First-principles data

crystal  symmetry  method  σ_abs/V for a small spherical nanoparticle in water at λ = 400–700 nm [μm²/μm³]  σ_abs/V for a small spherical nanoparticle in water at λ = 700–1350 nm [μm²/μm³]
BaSnAs  No. 129  r2SCAN+rVV10  21  11
In2Al  C2/c  DFT-r2SCAN  3.5  0.98